Simulation summary

crystal	case	theory	remark	result
melt-quenched amorphous Al₂MgO₄	N interstitial defect, ⟨…⟩ over sites	hybrid DFT (HSE06)	this method failed its lab check; a learned potential made the glass	effective correlation energy U for charge state 0 0.25 eV; effective correlation energy U for charge state -1 0.91 eV; effective correlation energy U for charge state -2 -0.27 eV
melt-quenched amorphous Ta₂O₅	substitutional Mo on the Ta site, ⟨…⟩ over sites	hybrid DFT (HSE06)	this method failed its lab check; a learned potential made the glass	effective correlation energy U for charge state 0 0.72 eV; effective correlation energy U for charge state -1 0.69 eV
melt-quenched amorphous La₂Si₂O₇	O vacancy defect, ⟨…⟩ over sites	hybrid DFT (HSE06)	this method failed its lab check; a learned potential made the glass	effective correlation energy U for charge state +1 -1.84 eV; effective correlation energy U for charge state 0 2.19 eV; effective correlation energy U for charge state -1 0.03 eV
amorphous Si3N4	Cl on N's site, mean over sites	hybrid DFT (HSE06)	this method failed its lab check in oxides; a learned potential made the glass	effective correlation energy U for charge state +1 -1.26 eV
melt-quenched amorphous HfO₂	Co interstitial defect, ⟨…⟩ over sites	hybrid DFT (HSE06)	this method failed its lab check; a learned potential made the glass	effective correlation energy U for charge state +2 2.33 eV; effective correlation energy U for charge state +1 1.12 eV
melt-quenched amorphous SrTiO₃	substitutional W on the Ti site, ⟨…⟩ over sites	hybrid DFT (HSE06)	this method failed its lab check; a learned potential made the glass	effective correlation energy U for charge state +1 0.50 eV; effective correlation energy U for charge state 0 0.48 eV